Computed values

DFT-r2SCAN gives Hf$_{3}$Zr$_{13}$ (space group Amm2) an E$_{f}$ of 0.0 eV per atom.